Crystal  Symmetry  Functional  Result
Hf9Ni11  I4/m, no. 87  r²SCAN  average Bader volume of Hf 13.7 Å^3; average Bader volume of Ni 16.7 Å^3
C17H10N2O4  P-1  r2SCAN+rVV10  average Bader volume of C 9.5 Å^3; average Bader volume of H 6.3 Å^3; average Bader volume of O 18.2 Å^3; average Bader volume of N 10.9 Å^3
Rh3Cu  C2/m  r²SCAN  average Bader volume of Rh 14.2 Å^3; average Bader volume of Cu 10.6 Å^3
NaPb2RhO6  R3  r²SCAN  average Bader volume of Na 7.5 Å^3; average Bader volume of Pb 16.1 Å^3; average Bader volume of Rh 11.2 Å^3; average Bader volume of O 13.3 Å^3
Ba2CuIO6  I4/mmm, no. 139  r²SCAN  average Bader volume of Ba 21.7 Å^3; average Bader volume of Cu 10.0 Å^3; average Bader volume of I 9.3 Å^3; average Bader volume of O 12.7 Å^3
O5RhSr2Zn  Cmc2_1, no. 36  r²SCAN  average Bader volume of Sr 15.6 Å^3; average Bader volume of Zn 10.4 Å^3; average Bader volume of Rh 11.8 Å^3; average Bader volume of O 12.8 Å^3
Ga2Mg3Zn2  Immm, no. 71  r²SCAN  average Bader volume of Mg 6.9 Å^3; average Bader volume of Zn 21.9 Å^3; average Bader volume of Ga 30.8 Å^3
Al3Hf2  P4/m, no. 83  r²SCAN  average Bader volume of Hf 17.5 Å^3; average Bader volume of Al 18.3 Å^3
As4Ca2Rh3  Fmmm, no. 69  r²SCAN  average Bader volume of Ca 13.9 Å^3; average Bader volume of Rh 18.7 Å^3; average Bader volume of As 22.6 Å^3
NH4VO2(HPO4)  Pca21  r2SCAN+rVV10  average Bader volume of N 14.7 Å^3; average Bader volume of H 2.3 Å^3; average Bader volume of V 6.9 Å^3; average Bader volume of P 2.8 Å^3; average Bader volume of O 16.1 Å^3
Ru5Si3  Pbam  r²SCAN  average Bader volume of Ru 14.8 Å^3; average Bader volume of Si 9.6 Å^3
Br6CeCs2K  Fm-3m, no. 225  r2SCAN+U  average Bader volume of Cs 47.0 Å^3; average Bader volume of K 20.0 Å^3; average Bader volume of Ce 20.5 Å^3; average Bader volume of Br 47.6 Å^3
C11H11F3N2O3S  P-1, no. 2  r2SCAN+rVV10  average Bader volume of C 8.8 Å^3; average Bader volume of H 6.6 Å^3; average Bader volume of O 17.3 Å^3; average Bader volume of N 13.5 Å^3; average Bader volume of S 5.4 Å^3; average Bader volume of F 15.5 Å^3
La2Cr2Ge2N  C2/m  r²SCAN  average Bader volume of La 21.7 Å^3; average Bader volume of Cr 13.9 Å^3; average Bader volume of Ge 24.9 Å^3; average Bader volume of N 14.0 Å^3
MnRh4AuGa2  P4/mmm  r²SCAN  average Bader volume of Mn 10.0 Å^3; average Bader volume of Rh 16.1 Å^3; average Bader volume of Au 16.6 Å^3; average Bader volume of Ga 11.5 Å^3
C12H18N4O6  P21/c  r2SCAN+rVV10  average Bader volume of C 8.1 Å^3; average Bader volume of H 5.9 Å^3; average Bader volume of O 15.4 Å^3; average Bader volume of N 14.2 Å^3
CrGa2Rh3  Cmmm, no. 65  r²SCAN  average Bader volume of Cr 10.2 Å^3; average Bader volume of Rh 16.6 Å^3; average Bader volume of Ga 10.9 Å^3
PSnZr3  Cmcm, no. 63  r²SCAN  average Bader volume of Zr 17.4 Å^3; average Bader volume of Sn 31.8 Å^3; average Bader volume of P 23.4 Å^3
F6FeRh  R-3, no. 148  r2SCAN+U  average Bader volume of Fe 7.3 Å^3; average Bader volume of Rh 11.7 Å^3; average Bader volume of F 13.0 Å^3
AgCuF6Fr2  I4/mmm, no. 139  r²SCAN  average Bader volume of Fr 32.7 Å^3; average Bader volume of Ag 18.2 Å^3; average Bader volume of Cu 7.5 Å^3; average Bader volume of F 13.2 Å^3
O5Sr2W  Cmcm, no. 63  r²SCAN  average Bader volume of Sr 19.0 Å^3; average Bader volume of W 8.8 Å^3; average Bader volume of O 16.9 Å^3
SrYAuSe3  C2/m  r2SCAN+rVV10  average Bader volume of Sr 19.0 Å^3; average Bader volume of Y 14.9 Å^3; average Bader volume of Au 25.3 Å^3; average Bader volume of Se 31.4 Å^3
spinel Li2Mn3O8Zn  -  r2SCAN+U  average Bader volume of Li 3.0 Å^3; average Bader volume of Zn 10.6 Å^3; average Bader volume of Mn 6.6 Å^3; average Bader volume of O 12.4 Å^3
InPdPt2  I-4m2, no. 119  r²SCAN  average Bader volume of Pt 17.9 Å^3; average Bader volume of Pd 15.4 Å^3; average Bader volume of In 13.6 Å^3
CaCo4Sn4Ge2  I-42m  r²SCAN  average Bader volume of Ca 12.9 Å^3; average Bader volume of Co 13.6 Å^3; average Bader volume of Sn 21.7 Å^3; average Bader volume of Ge 18.7 Å^3
AlCaSr  Pnma, no. 62  r²SCAN  average Bader volume of Sr 24.7 Å^3; average Bader volume of Ca 18.7 Å^3; average Bader volume of Al 61.4 Å^3
Mg3Rh4Ge  P4/mmm  r²SCAN  average Bader volume of Mg 5.0 Å^3; average Bader volume of Rh 21.4 Å^3; average Bader volume of Ge 13.6 Å^3
Sn2MoF8  P-1  r2SCAN+U+rVV10  average Bader volume of Sn 21.2 Å^3; average Bader volume of Mo 10.5 Å^3; average Bader volume of F 14.2 Å^3
Nb3VW4  P4/mmm, no. 123  r²SCAN  average Bader volume of Nb 14.2 Å^3; average Bader volume of V 10.6 Å^3; average Bader volume of W 19.2 Å^3
Ca6Ag5Au  Cmmm  r²SCAN  average Bader volume of Ca 14.9 Å^3; average Bader volume of Ag 34.1 Å^3; average Bader volume of Au 37.0 Å^3
AlSb2Sc6  P-62m, no. 189  r²SCAN  average Bader volume of Sc 14.8 Å^3; average Bader volume of Al 38.2 Å^3; average Bader volume of Sb 41.4 Å^3
Mn2Na2O6Zn  C2/m, no. 12  r2SCAN+U  average Bader volume of Na 8.1 Å^3; average Bader volume of Zn 8.6 Å^3; average Bader volume of Mn 6.8 Å^3; average Bader volume of O 13.6 Å^3